Computed values

According to r2SCAN meta-GGA, HfZrAuZn intermetallic in Amm2, #38 has a resistivity times mean free path along worst axis of 29.1 ×10⁻¹⁶ Ω m².
At the r2SCAN meta-GGA level, In$_{4}$N$_{4}$SZn in R3m, #160 (ε$_{biax}$ = +1% in the (0001) plane) (remark: without LO-TO splitting) shows a highest zone-center phonon frequency of 590 cm-1.
According to r2SCAN+rVV10, silver tantalum sulfide (AgTaS$_{2}$) in P6$_{3}$/mmc, #194 has a formation energy of -0.90 eV/atom.
At the r2SCAN meta-GGA level, V$_{12}$AuGa$_{3}$ intermetallic in Pmmm, #47 shows an electrons per atom (filled shells, V 3d) of 4.0, a band centre from the Fermi level (filled shells, V 3d) of -1.52 eV, an electrons per atom (filled shells, Au 5d) of 9.4, a band centre from the Fermi level (filled shells, Au 5d) of -6.08 eV, an electrons per atom (filled shells, Ga 4s) of 1.2 and a band centre from the Fermi level (filled shells, Ga 4s) of -7.29 eV.
At the r2SCAN meta-GGA level, InSb3N2As2 in P3m1 shows a mean electron effective mass of 0.59 m_e.
According to r2SCAN meta-GGA, indium iridium oxide (In$_{2}$Ir$_{2}$O$_{7}$) in Fd$\bar{3}$m, #227 has a vibrational free energy (50 K) of 63 meV/atom, a vibrational free energy (100 K) of 61 meV/atom, a vibrational free energy (200 K) of 50 meV/atom, a vibrational free energy (298 K) of 32 meV/atom, a vibrational free energy (600 K) of -62 meV/atom and a vibrational free energy (1000 K) of -242 meV/atom.
At the r2SCAN+SOC level, indium iodide (InI) in Cmcm, #63 shows a undoped Seebeck coefficient (900 K) of -37 μV/K.
At the DD-RSH-CAM level, W substituting for Sb (W$_{\mathrm{Sb}}$) in wurtzite-derived Mg$_{2}$N$_{3}$Sb (remark: further charges may be stable) shows a transition level above valence band (+1/0) of 3.14 eV and a transition level below conduction band (+1/0) of 0.19 eV.
At the r2SCAN meta-GGA level, AgAsO$_{3}$ in R$\bar{3}$, #148 shows an electrons per atom (filled shells, Ag 4d) of 9.9, a band centre from the valence band top (filled shells, Ag 4d) of -1.65 eV, an electrons per atom (filled shells, As 4s) of 0.7, a band centre from the valence band top (filled shells, As 4s) of -10.50 eV, an electrons per atom (filled shells, As 4p) of 1.2 and a band centre from the valence band top (filled shells, As 4p) of -6.37 eV.
According to r2SCAN meta-GGA, Ca2Al2O5 in Ima2 (at 4 GPa) (remark: doubtful) has a hole mass (harmonic mean over directions) of 1.290 m_e.
According to r2SCAN+U+rVV10, Br$_{6}$H$_{2}$Mn in C2/c, #15 has a site moments (Mn) of 3.50 μB.
At the r2SCAN's bands fitted to HSE06's (with spin-orbit coupling) level, Se$_{2}$Sn$_{3}$Te in P2$_{1}$/c, #14 (temperature: 600, bands: hse06, carriers: electrons, doping: 19) shows a band gap of the bands used, in HSE06 with spin-orbit coupling of 0.88 eV.
At the TASK level, AgAs$_{2}$In$_{3}$S$_{2}$ in P$\bar{4}$m2, #115 shows a calculated excess of the least direct gap over the band gap in TASK of 0.00 eV.
According to r2SCAN meta-GGA, BiNbBaO₆ in P312 has a lowest optical phonon at the zone centre (negative if imaginary) of 48.42 cm⁻¹, a mean electronic relative permittivity of 4.342 and a long-wavelength refractive index (mean over directions) of 2.084.
At the optB86b-vdW level, Ti$_{2}$Cu$_{7}$ intermetallic in Fmmm, #69 (remark: doubtful: it includes the strain energy of another functional's geometry) shows a formation energy of -0.05 eV/atom.
At the r2SCAN+rVV10 level, barium iridium silver nitride (Ba$_{2}$IrAgN) in P4/mmm, #123 shows a nearest neighbours (Ir–N) of 1.88 Å, a nearest neighbours (Ba–N) of 2.88 Å and a nearest neighbours (Ba–Ag) of 3.44 Å.
According to vdW-DF-cx, Pb substituting for As (site 2 of 2) in monoclinic As2Se3 in P21/c (1 in 16) (remark: doubtful: it includes the strain energy of another functional's geometry) has a substitution energy of -0.04 eV.
According to r2SCAN with HSE06 band edges, an As-on-Sn antisite defect (As$_{\mathrm{Sn}}$) in AgAsO$_{5}$Sn in C2/c, #15 (chemical potential limit: equilibrium with host decomposition phases) (remark: further charges may be stable) has a formation energy with Fermi level at valence band top (charge +1) of -0.40 eV and a formation energy with Fermi level at valence band top (charge -1) of 3.42 eV.
According to r2SCAN+rVV10, C2H9GaN2 in Cc has a bulk over shear modulus of 1.70, a longitudinal sound speed of 3.05 km/s, a transverse sound speed of 1.75 km/s, a mean sound speed of 1.95 km/s, a Debye temperature of 280 K and a minimum lattice thermal conductivity of 0.85 W/(m K).
According to DFT (PBEsol), SrCaPt3Zn in R3m (at 5 GPa) (remark: without LO-TO splitting) has a highest zone-center phonon frequency of 252 cm-1.
At the r2SCAN meta-GGA level, AlN$_{7}$O$_{2}$Si$_{5}$Sr in P1, #1 shows a bulk modulus of 152 GPa.
At the HSE06 hybrid DFT level, O$_{4}$SiSr$_{2}$(111) surface in Fddd, #70 (Sr-terminated, with O beneath, from the bulk band edges) shows a surface ionization energy of 4.12 eV.
At the r2SCAN+rVV10 level, a (110)-oriented surface of gallium aluminum antimonide (GaAlSb$_{2}$) in I$\bar{4}$2d, #122 shows a surface ionization energy of 4.90 eV.
At the BEEF-vdW level, brunogeierite (Fe$_{2}$GeO$_{4}$) shows a formation energy of -1.28 eV/atom.